First-principles data

PBEsol, quasi-harmonic to first order, at constant pressure gives the Na-Pb compound NaPb3 in Pm-3m, #221 a heat capacity at constant pressure at 300 K by PBEsol of 103.6 J/(mol K).

PBEsol, quasi-harmonic to first order, at constant pressure predicts that PdP4 in P21/c has a heat capacity at constant pressure at 300 K by PBEsol of 111.0 J/(mol K).

PBEsol, quasi-harmonic to first order, at constant pressure, with the electrons' part, if any predicts that the lithium iridium germanide LiIr2Ge in Fm-3m, #225 has a heat capacity at constant pressure at 300 K by PBEsol of 89.2 J/(mol K).

PBEsol, quasi-harmonic to first order, at constant pressure gives the thorium molybdenum carbide Th2MoC2 in I4/mmm, #139 a heat capacity at constant pressure at 300 K by PBEsol of 112.5 J/(mol K).

PBEsol, quasi-harmonic to first order, at constant pressure, with the electrons' part, if any gives the samarium copper germanide SmCu2Ge2 in I4/mmm, #139 a heat capacity at constant pressure at 300 K by PBEsol of 122.0 J/(mol K).

PBEsol, quasi-harmonic to first order, at constant pressure, with the electrons' part, if any gives the uranium platinum gallium silicide UPt2GaSi in P4/nmm, #129 a heat capacity at constant pressure at 300 K by PBEsol of 126.5 J/(mol K).

PBEsol, quasi-harmonic to first order, at constant pressure, with the electrons' part, if any gives GaAl4GeSb4 in I-4, #82 a heat capacity at constant pressure at 300 K by PBEsol of 234 J/(mol K).

PBEsol, quasi-harmonic to first order, at constant pressure, with the electrons' part, if any predicts that filled skutterudite BaOs4Sb12 has a heat capacity at constant pressure at 300 K by PBEsol of 422 J/(mol K).

PBEsol, quasi-harmonic to first order, at constant pressure, with the electrons' part, if any gives antiperovskite La3InN a heat capacity at constant pressure at 300 K by PBEsol of 122.0 J/(mol K).

PBEsol, quasi-harmonic to first order, at constant pressure predicts that the lithium titanium nitride LiTi3N4 in C2/m, #12 has a heat capacity at constant pressure at 300 K by PBEsol of 148.0 J/(mol K).

PBEsol, quasi-harmonic to first order, at constant pressure, with the electrons' part, if any predicts that Zr2NbC3 in P-3m1 has a heat capacity at constant pressure at 300 K by PBEsol of 114.0 J/(mol K).

PBEsol, quasi-harmonic to first order, at constant pressure, with the electrons' part, if any gives ErPO4 (erbium(III) phosphate) in I41/amd, #141 a heat capacity at constant pressure at 300 K by PBEsol of 100.8 J/(mol K).